DFT results

formula; space group; method; remark; result
Y6MnSi2S14; P3; r2SCAN and PBEsol+U; signs depend on the cell's orientation; "d11 coefficient 0.0 pC/N; d14 coefficient 1.0 pC/N; d15 coefficient 5.3 pC/N; d22 coefficient 0.1 pC/N; d31 coefficient 19.7 pC/N; d33 coefficient -48.9 pC/N"
ZnPtTeO6; P42nm; r2SCAN meta-GGA; signs depend on the cell's orientation; "d15 coefficient 2.3 pC/N; d31 coefficient 0.2 pC/N; d33 coefficient -0.4 pC/N"
bismuth iron niobium oxide Bi6FeNb3O18; P1; r2SCAN+U and HSE06; signs depend on the cell's orientation; "d21 coefficient -16.5 pC/N; d22 coefficient -29.1 pC/N; d23 coefficient 4.5 pC/N; d24 coefficient -14.8 pC/N; d25 coefficient -4.2 pC/N; d26 coefficient 0.8 pC/N"
Mg2InPN4; Pmn21; r2SCAN meta-GGA; signs depend on the cell's orientation; "d15 coefficient 5.4 pC/N; d24 coefficient 5.5 pC/N; d31 coefficient 2.8 pC/N; d32 coefficient 3.3 pC/N; d33 coefficient -6.1 pC/N"
ZrTe5; Cm; r2SCAN+rVV10 and r2SCAN; signs depend on the cell's orientation; "d31 coefficient 8.6 pC/N; d32 coefficient -1.4 pC/N; d33 coefficient 5.7 pC/N; d35 coefficient -13.8 pC/N"
zinc manganese gallium selenide ZnMnGa4Se8; P-4; r2SCAN+rVV10 and HSE06; signs depend on the cell's orientation; "d14 coefficient 2.0 pC/N; d15 coefficient 0.6 pC/N; d31 coefficient 0.0 pC/N; d36 coefficient 3.4 pC/N"
ZnInGaTeSe3; P1; r2SCAN+rVV10 and r2SCAN; signs depend on the cell's orientation; "d31 coefficient 2.1 pC/N; d32 coefficient -1.5 pC/N; d33 coefficient -0.3 pC/N; d34 coefficient 0.7 pC/N; d35 coefficient 1.4 pC/N; d36 coefficient -6.6 pC/N"
zinc scandium vanadium oxide ZnSc2VO6; P1; r2SCAN+U and HSE06; signs depend on the cell's orientation; "d21 coefficient -4.6 pC/N; d22 coefficient 5.8 pC/N; d23 coefficient 1.4 pC/N; d24 coefficient -11.3 pC/N; d25 coefficient 1.9 pC/N; d26 coefficient -1.5 pC/N"
Sr4OCl6; P63mc; r2SCAN+rVV10 and r2SCAN; signs depend on the cell's orientation; "d15 coefficient 5.0 pC/N; d31 coefficient 2.1 pC/N; d33 coefficient -5.3 pC/N"
19H-SiC; -; r2SCAN meta-GGA; signs depend on the cell's orientation; "d15 coefficient 0.1 pC/N; d22 coefficient 0.0 pC/N; d31 coefficient 0.0 pC/N; d33 coefficient 0.2 pC/N"
Mg2CdSe3; Cc; r2SCAN+rVV10 and r2SCAN; signs depend on the cell's orientation; "d31 coefficient 2.9 pC/N; d32 coefficient 2.8 pC/N; d33 coefficient -5.6 pC/N; d35 coefficient 0.1 pC/N"
lutetium scandium oxide Lu15ScO24; C2; r2SCAN meta-GGA; signs depend on the cell's orientation; "d14 coefficient -0.3 pC/N; d16 coefficient 0.0 pC/N; d21 coefficient 0.0 pC/N; d22 coefficient -0.1 pC/N; d23 coefficient -0.2 pC/N; d25 coefficient 0.0 pC/N"
silver gallium tin telluride AgGaSnTe4; I-4; r2SCAN+rVV10 and r2SCAN; signs depend on the cell's orientation; "d14 coefficient 3.5 pC/N; d15 coefficient 4.2 pC/N; d31 coefficient 6.5 pC/N; d36 coefficient 10.4 pC/N"
intermetallic ZrIrBi; F-43m; r2SCAN meta-GGA; signs depend on the cell's orientation; d14 coefficient -7.7 pC/N
magnesium titanium oxide MgTi2O5; P21; r2SCAN meta-GGA; signs depend on the cell's orientation; "d14 coefficient 1.0 pC/N; d16 coefficient -2.6 pC/N; d21 coefficient 0.7 pC/N; d22 coefficient -1.0 pC/N; d23 coefficient -0.4 pC/N; d25 coefficient -1.3 pC/N"
NaNiIO6; P312; r2SCAN meta-GGA; signs depend on the cell's orientation; "d14 coefficient -0.2 pC/N; d22 coefficient -1.8 pC/N"